DFT results

| Crystal | Space group | Theory | Result |
|---|---|---|---|
| Cu2Pt3Rh | No. 123 | DFT-r2SCAN | main component V_zz of the EFG tensor at Rh -3.55 ×10²¹ V/m²; electric field gradient asymmetry η at the rhodium nucleus 0.00; main component V_zz of the EFG tensor at Cu -0.28 ×10²¹ V/m²; electric field gradient asymmetry η at the copper nucleus 0.00; magnitude of the Cu quadrupole coupling constant 1.51 MHz; highest NQR transition frequency for Cu 0.756 MHz |
| ZnH2Se2O6 | No. 14 | DFT-r2SCAN | main component V_zz of the EFG tensor at Zn 4.22 ×10²¹ V/m²; electric field gradient asymmetry η at the zinc nucleus 0.46; magnitude of the Zn quadrupole coupling constant 12.4 MHz; highest NQR transition frequency for Zn 3.59 MHz; main component V_zz of the EFG tensor at H 2.57 ×10²¹ V/m²; electric field gradient asymmetry η at the hydrogen nucleus 0.15 |
| Ga3CoSc3Si2 | No. 189 | DFT-r2SCAN | main component V_zz of the EFG tensor at Sc 1.05 ×10²¹ V/m²; electric field gradient asymmetry η at the scandium nucleus 0.46; magnitude of the Sc quadrupole coupling constant 5.57 MHz; highest NQR transition frequency for Sc 1.17 MHz; main component V_zz of the EFG tensor at Co 4.28 ×10²¹ V/m²; electric field gradient asymmetry η at the cobalt nucleus 0.00 |
| ZnPt3Y4 | No. 25 | DFT-r2SCAN | main component V_zz of the EFG tensor at Zn 5.07 ×10²¹ V/m²; electric field gradient asymmetry η at the zinc nucleus 0.47; magnitude of the Zn quadrupole coupling constant 15.0 MHz; highest NQR transition frequency for Zn 4.32 MHz |
| NpLuPO | No. 26 | DFT-r2SCAN | main component V_zz of the EFG tensor at O 1.06 ×10²¹ V/m²; electric field gradient asymmetry η at the oxygen nucleus 0.45; magnitude of the O quadrupole coupling constant 0.653 MHz; highest NQR transition frequency for O 0.189 MHz |
| AgGa2O6P | No. 15 | DFT-r2SCAN | main component V_zz of the EFG tensor at Ag -8.15 ×10²¹ V/m²; electric field gradient asymmetry η at the silver nucleus 0.63; main component V_zz of the EFG tensor at Ga -4.33 ×10²¹ V/m²; electric field gradient asymmetry η at the gallium nucleus 0.82; magnitude of the Ga quadrupole coupling constant 17.9 MHz; highest NQR transition frequency for Ga 9.92 MHz |
| VTa3Ge2C2 | No. 156 | DFT-r2SCAN | main component V_zz of the EFG tensor at V -0.73 ×10²¹ V/m²; electric field gradient asymmetry η at the vanadium nucleus 0.00; magnitude of the V quadrupole coupling constant 0.919 MHz; highest NQR transition frequency for V 0.197 MHz |
| WNb2Si6 | No. 21 | DFT-r2SCAN | main component V_zz of the EFG tensor at Nb -3.82 ×10²¹ V/m²; electric field gradient asymmetry η at the niobium nucleus 0.11; magnitude of the Nb quadrupole coupling constant 29.5 MHz; highest NQR transition frequency for Nb 4.92 MHz; main component V_zz of the EFG tensor at W 7.26 ×10²¹ V/m²; electric field gradient asymmetry η at the tungsten nucleus 0.70 |
| Ga5Mn2 | No. 127 | DFT-r2SCAN | main component V_zz of the EFG tensor at Mn -4.87 ×10²¹ V/m²; electric field gradient asymmetry η at the manganese nucleus 0.57; magnitude of the Mn quadrupole coupling constant 38.9 MHz; highest NQR transition frequency for Mn 11.0 MHz |
| Ca7Sr2 | No. 162 | DFT-r2SCAN | main component V_zz of the EFG tensor at Sr -0.99 ×10²¹ V/m²; electric field gradient asymmetry η at the strontium nucleus 0.00; magnitude of the Sr quadrupole coupling constant 7.32 MHz; highest NQR transition frequency for Sr 1.22 MHz |
| YPd4As2 | Cmmm | DFT-r2SCAN | main component V_zz of the EFG tensor at Y -5.09 ×10²¹ V/m²; electric field gradient asymmetry η at the yttrium nucleus 0.25; main component V_zz of the EFG tensor at As 13.0 ×10²¹ V/m²; electric field gradient asymmetry η at the arsenic nucleus 0.11; magnitude of the As quadrupole coupling constant 97.5 MHz; highest NQR transition frequency for As 48.8 MHz |
| Pd3NiK3O8 | No. 12 | r2SCAN+U | main component V_zz of the EFG tensor at Ni 3.53 ×10²¹ V/m²; electric field gradient asymmetry η at the nickel nucleus 0.24; magnitude of the Ni quadrupole coupling constant 13.8 MHz; highest NQR transition frequency for Ni 6.97 MHz |
| LaB2O4Cl | P-1 | DFT-r2SCAN | main component V_zz of the EFG tensor at La -7.83 ×10²¹ V/m²; electric field gradient asymmetry η at the lanthanum nucleus 0.23; magnitude of the La quadrupole coupling constant 39.0 MHz; highest NQR transition frequency for La 8.31 MHz; main component V_zz of the EFG tensor at Cl -3.51 ×10²¹ V/m²; electric field gradient asymmetry η at the chlorine nucleus 0.59 |
| CdLaKBr6 | No. 163 | r2SCAN+rVV10 | main component V_zz of the EFG tensor at K 0.021 ×10²¹ V/m²; electric field gradient asymmetry η at the potassium nucleus 0.00; magnitude of the K quadrupole coupling constant 0.030 MHz; highest NQR transition frequency for K 0.015 MHz; main component V_zz of the EFG tensor at La 1.98 ×10²¹ V/m²; electric field gradient asymmetry η at the lanthanum nucleus 0.00 |
| Ho2Ni2Pb | Cmmm | DFT-r2SCAN | main component V_zz of the EFG tensor at Ni 6.48 ×10²¹ V/m²; electric field gradient asymmetry η at the nickel nucleus 0.07; magnitude of the Ni quadrupole coupling constant 25.4 MHz; highest NQR transition frequency for Ni 12.7 MHz; main component V_zz of the EFG tensor at Pb -24.6 ×10²¹ V/m²; electric field gradient asymmetry η at the lead nucleus 0.66 |
| CrNa2CsO4 | No. 121 | r2SCAN+U | main component V_zz of the EFG tensor at Cs -3.40 ×10²¹ V/m²; electric field gradient asymmetry η at the cesium nucleus 0.00; magnitude of the Cs quadrupole coupling constant 0.282 MHz; highest NQR transition frequency for Cs 0.060 MHz; main component V_zz of the EFG tensor at Na 1.64 ×10²¹ V/m²; electric field gradient asymmetry η at the sodium nucleus 0.00 |
| Ga4GeSb2Te | No. 121 | r2SCAN+rVV10 | main component V_zz of the EFG tensor at Ga 9.25 ×10²¹ V/m²; electric field gradient asymmetry η at the gallium nucleus 0.69; magnitude of the Ga quadrupole coupling constant 38.2 MHz; highest NQR transition frequency for Ga 20.6 MHz; main component V_zz of the EFG tensor at Ge -1.14 ×10²¹ V/m²; electric field gradient asymmetry η at the germanium nucleus 0.00 |
| AgGe2SbTe4 | No. 42 | r2SCAN+rVV10 | main component V_zz of the EFG tensor at Sb -5.14 ×10²¹ V/m²; electric field gradient asymmetry η at the antimony nucleus 0.75; magnitude of the Sb quadrupole coupling constant 67.5 MHz; highest NQR transition frequency for Sb 18.6 MHz |
| Os2BiO6 | No. 15 | DFT-r2SCAN | main component V_zz of the EFG tensor at Bi -38.9 ×10²¹ V/m²; electric field gradient asymmetry η at the bismuth nucleus 0.44; magnitude of the Bi quadrupole coupling constant 397 MHz; highest NQR transition frequency for Bi 65.1 MHz |
| Rb6I2Cl3 | No. 12 | r2SCAN+rVV10 | main component V_zz of the EFG tensor at I 2.87 ×10²¹ V/m²; electric field gradient asymmetry η at the iodine nucleus 0.00; magnitude of the I quadrupole coupling constant 47.7 MHz; highest NQR transition frequency for I 14.3 MHz |
| AlFeNb | No. 74 | DFT-r2SCAN | main component V_zz of the EFG tensor at Al 1.54 ×10²¹ V/m²; electric field gradient asymmetry η at the aluminum nucleus 0.75; magnitude of the Al quadrupole coupling constant 5.45 MHz; highest NQR transition frequency for Al 1.50 MHz |
| ZnIrTi | No. 63 | DFT-r2SCAN | main component V_zz of the EFG tensor at Ti 2.99 ×10²¹ V/m²; electric field gradient asymmetry η at the titanium nucleus 0.55; magnitude of the Ti quadrupole coupling constant 17.8 MHz; highest NQR transition frequency for Ti 3.70 MHz; main component V_zz of the EFG tensor at Zn 10.3 ×10²¹ V/m²; electric field gradient asymmetry η at the zinc nucleus 0.15 |
| SnCu2Sr | No. 166 | DFT-r2SCAN | main component V_zz of the EFG tensor at Sr -4.63 ×10²¹ V/m²; electric field gradient asymmetry η at the strontium nucleus 0.00; magnitude of the Sr quadrupole coupling constant 34.1 MHz; highest NQR transition frequency for Sr 5.69 MHz; main component V_zz of the EFG tensor at Cu 6.05 ×10²¹ V/m²; electric field gradient asymmetry η at the copper nucleus 0.00 |
| sodium trihydrogen selenite | No. 14 | DFT-r2SCAN | main component V_zz of the EFG tensor at Na 0.65 ×10²¹ V/m²; electric field gradient asymmetry η at the sodium nucleus 0.23; magnitude of the Na quadrupole coupling constant 1.62 MHz; highest NQR transition frequency for Na 0.819 MHz; main component V_zz of the EFG tensor at Se -38.5 ×10²¹ V/m²; electric field gradient asymmetry η at the selenium nucleus 0.31 |